Task: estimate the PBEsol result for tetragonal rhodium nickel arsenide (RhNiAs) [P4/nmm, tetragonal].
Answer: volume of the unit cell (Z = 2) 77.26 Å³ and volume per atom 12.88 Å³

Q: What does PBEsol give for HfSeH2 [R3m]?
A: The volume of the unit cell (hexagonal axes, Z = 3) is 139.4 Å³ and the volume per atom is 11.62 Å³.

Q: What does PET-OMATPES (a learned potential that was trained on r2SCAN), at its own relaxed structure and not DFT's give for orthorhombic PtGe?
A: The volume of the unit cell (8 atoms) is 131.1 Å³.

Q: What does LDA give for Ca2In2S5 [P-3m1]?
A: The volume of the unit cell is 213.1 Å³, the number of atoms in the cell is 9 and the volume per atom is 23.68 Å³.

Q: What does r2SCAN+rVV10 give for monoclinic Bi3Sb5Te3Se9 [P21/m, monoclinic]?
A: The volume of the unit cell (40 atoms) is 1205 Å³.

Task: estimate the PBE result for rhombohedral Li2NbAsO6 [R3, rhombohedral].
Answer: volume of the unit cell (hexagonal axes) 320.5 Å³ and number of formula units Z 3

Q: What does LDA give for trigonal PbWS2Se2 [P-3m1, trigonal]?
A: The volume of the unit cell (6 atoms) is 124.2 Å³.

Task: estimate the r²SCAN result for orthorhombic SnSi4Ge5 [Imm2, orthorhombic].
Answer: volume of the unit cell (20 atoms) 452.0 Å³ and volume per atom 22.60 Å³

Q: What does r2SCAN+rVV10 give for K2CuP2O7 [P-421m]?
A: The volume of the unit cell is 350.2 Å³ and the number of atoms in the cell is 24.

Q: What does B3LYP give for B3 BeSe?
A: The volume of the unit cell is 140.9 Å³, the number of formula units Z is 4 and the volume per atom is 17.61 Å³.

Q: What does r²SCAN give for orthorhombic intermetallic Y2In3Sn3 [Pmmm, orthorhombic]?
A: The volume of the unit cell is 202.3 Å³ and the number of atoms in the cell is 8.

Task: estimate the vdW-DF3-opt1 result for orthorhombic intermetallic AgSn [Pmma, orthorhombic].
Answer: volume of the unit cell 85.52 Å³ and number of formula units Z 2

Q: What does r2SCAN+rVV10 give for orthorhombic sodium tantalum oxide (NaTaO3) [Cmcm, orthorhombic]?
A: The volume of the unit cell is 232.0 Å³ and the number of atoms in the cell is 20.

Task: estimate the BEEF-vdW result for triclinic Ta3NbAs4O4 [P1, triclinic].
Answer: volume of the unit cell 192.8 Å³ and number of formula units Z 1

Task: estimate the PBEsol result for Cd3Zn3S4Se2 [C2/m].
Answer: volume of the unit cell (24 atoms) 454.6 Å³

Q: What does r²SCAN give for Nb2RhCo2 [P4/mbm]?
A: The volume of the unit cell is 138.6 Å³, the number of atoms in the cell is 10 and the volume per atom is 13.86 Å³.